Simulation summary

According to r²SCAN, orthorhombic Ca7GeN6 [Pbcn, no. 60] has a bulk/shear modulus ratio of 1.51, a longitudinal acoustic velocity of 6.88 km s⁻¹, a transverse sound velocity of 4.08 km s⁻¹, an average sound velocity of 4.52 km s⁻¹, a Debye temperature TD of 538 K and an amorphous limit of the lattice thermal conductivity of 1.3 W/m·K.
At the r²SCAN level, BiCuOTe [P4/nmm] shows a calculated smallest direct gap of 0.36 eV and a calculated band gap including spin-orbit coupling of 0.00 eV. Experimentally, it has a band gap of 0.4 eV (approximate value).
According to PBEsol+D3(BJ), monoclinic C4H8N2O4 [C2/m, no. 12] (at 2 GPa) has a calculated electronic band gap of 2.86 eV.
At the r²SCAN level, LaAu5Si2 [Immm] shows an electron occupation of the 3p subshell per silicon atom of 3.2 and a silicon 3p band centre (filled states only, Fermi level at zero) of -4.08 eV.
According to r²SCAN, La2Ir3PdAl4 [P-4m2] has a N(EF) with SOC of 0.59 per eV per atom.
According to GGA-PBEsol, rhombohedral Ba6Ca7 [R-3m, no. 166] has a G-modulus of 6 GPa and an elastic modulus of 16 GPa.
At the r²SCAN level, orthorhombic HfZr3InBi [Amm2, no. 38] shows a N(E) within ~0.4 eV of EF of 0.720 states/eV per atom and an alloy formation enthalpy from the Cmmm parent compounds Hf4InBi and Zr4InBi of 2.472 meV/atom.
According to r²SCAN, 6H-perovskite Ba3ZrIr2O9 has a bulk elastic modulus of 153 GPa.
At the r2SCAN+U level, cubic Sr6UO8 [Fm-3m, no. 225] shows a bulk elastic modulus of 85 GPa.
According to r²SCAN, LiMgPtO4 [Imma] has a saturation magnetic polarisation Js of 0.15 T and a spin polarization ratio at the Fermi level of -89 %.
At the r²SCAN level, an alpha′-Ga2S3(0 1 0) slab [Cc, no. 9] (Ga-terminated, with GaS3 beneath) shows a shift of the outer Ga atoms toward the vacuum, relative to the slab midplane of -0.25 Å.
At the r²SCAN level, double perovskite K2NaAlH6 shows a phonon cutoff frequency of 1586 cm⁻¹, an average phonon frequency ⟨ω⟩ of 629 cm⁻¹, an equivalent Debye temperature for the first phonon frequency moment of 1207 K, a largest phonon band gap of 249 cm⁻¹, an E_ZPE of 117.0 meV/atom and a cV(298 K) of 1.03 J/(g K).
At the rev-vdW-DF2 level, Hf incorporated on the Zr sublattice (Hf_Zr) (13-fold site) in monoclinic Zr5Ru [C2/m, no. 12] (1 in 30) (remark: doubtful: it includes the strain energy of another functional's geometry) shows a substitutional energy of -0.02 eV.
According to HSE, rhombohedral SrMgZn2 [R-3m, no. 166] has a N(E) within ~0.2 eV of EF of 0.438 states/eV per atom, a Fermi velocity averaged over the Fermi surface of 6.419 10⁵ m/s, a GH of 17.06 GPa, a polycrystalline Young's modulus (Hill) of 43.62 GPa, an elastic stiffness c11 of 76.19 GPa and an elastic stiffness c12 of 24.65 GPa.
According to HSE, monoclinic Cu2InSe2S [Cc, no. 9] has a calculated electronic band gap of 0.00 eV.
At the r²SCAN level, trigonal Sr3Al2WO9 [P-3m1, no. 164] shows a bulk elastic modulus of 176 GPa.
At the r²SCAN level, hexagonal Ti3C2S [P63/mmc, no. 194] shows a volume per atom of 11.7 Å³/atom.
According to r2SCAN+rVV10, CaBi2Se4 [R-3m] (at 300 K) has a lattice heat conductivity of 2.4 W/m·K, a kL (no isotope scattering) of 2.4 W/m·K, a lattice contribution to the thermal conductivity with 100 nm grains of 1.7 W/m·K, a lattice thermal diffusivity (D_lat) of 1.7 mm²/s, a volumetric specific heat at constant volume of 1.42 MJ/(m³ K) and a heat-capacity-weighted anharmonic linewidth (% of frequency) of 2.3.
According to BEEF-vdW, tetragonal InScB2P4 [I-42m, no. 121] has a formation energy per atom of -0.18 eV/atom.
At the r²SCAN level, monoclinic Hf2V4Fe3C3 [C2/c, no. 15] shows a volume per atom of 12.2 Å³/atom.
At the r2SCAN+rVV10 level, orthorhombic BaNiSb2 [Cmcm, no. 63] shows an electronic DOS at the Fermi energy of 0.35 per eV per atom.
According to r2SCAN with HSE06 band edges, interstitial O (O_i) in orthorhombic PbUO4 [Pbcm, no. 57] (in the growth that favours it most) (remark: further charges may be stable) has a defect formation energy of the 0 charge state for EF at the valence band edge of 1.77 eV, a defect formation energy of the -1 charge state for EF at the valence band edge of 3.57 eV and a defect formation energy of the -2 charge state for EF at the valence band edge of 4.89 eV.
According to r²SCAN, ZrTaC [P3m1] has a N(EF) with SOC of 0.56 per eV per atom and a cohesive energy per atom with spin-orbit coupling (SOC) of 7.54 eV/atom.
According to r²SCAN, trigonal Np2N [P-3m1, no. 164] has a Np 6d PDOS at EF (states/eV/Np atom) of 0.15, a Np 5f PDOS at EF (states/eV/Np atom) of 1.40 and a N 2p PDOS at EF (states/eV/N atom) of 0.041.
At the r²SCAN level, monoclinic Sr3Pd2Al4 [C2/m, no. 12] shows a free-carrier plasma frequency of 3.32 eV, an rms band velocity at the Fermi level of 4.39 ×10⁵ m/s, a λ × ρ0 of 21.5 ×10⁻¹⁶ Ω m², a ħω_p,min of 2.20 eV, a max. plasma freq. of 4.51 eV and a figure of merit ρλ along the optimal transport axis of 12.3 ×10⁻¹⁶ Ω m².
According to r²SCAN, rhombohedral TaV2In [R-3m, no. 166] has a density of 9.68 g cm⁻³, an energy relative to competing phases of 59 meV/atom, an E_coh of 4.98 eV/atom and an electronic density of states at the Fermi level N(EF) of 0.42 per eV per atom.
According to r2SCAN+rVV10 shifted to the HSE06 gap, cubic Cs3BiSe3 [P213, no. 198] has a long-wavelength limit of the optical refractive index n∞ of 2.13, an optical permittivity ε_opt of 4.56, a refractive index n (λ = 589 nm) of 2.30, a V-number of 6.7, a direct-transition absorption onset at α = 1 × 10⁴ cm⁻¹ of 2.84 eV and a calculated excess of the optical onset over the energy gap of 0.00 eV.
At the r²SCAN level, trigonal ordered Ba0.5Sr0.5HgPb [P3m1, no. 156] shows a volume per atom of 32.3 Å³/atom.
At the PET-OMat (a learned potential that was trained on PBE), at its own relaxed structure and not DFT's level, orthorhombic TmAu3 [Pmmn, no. 59] shows a formation energy per atom of -0.74 eV/atom.
According to HISS, a cubic NaBa2RuO6(1 1 0) slab [Fm-3m, no. 225] (5.8 Å film) has a surface ionization potential (IP) of 6.22 eV.
At the r²SCAN level, orthorhombic Sc6MnIr5 [Cmmm, no. 65] shows a density of 10.5 g cm⁻³.
According to r2SCAN + SOC, rhombohedral CdGaAsS [R3m, no. 160] (remark: The undoped crystal's own electrons and holes change the coefficient by 10 μV/K or more up to 10¹⁸ per cm³ at 900 K, and the second set's often at heavier doping and lower temperature too. Those values hang on the gap, and on giving electrons and holes the same relaxation time. r2SCAN usually makes a gap too narrow. HSE06 gives these bands a gap of 1.30 eV) has an undoped thermopower S at 600 K with relaxation time inversely proportional to the DOS of -765 μV K⁻¹ and an undoped thermopower S at 900 K with relaxation time inversely proportional to the DOS of -510 μV K⁻¹.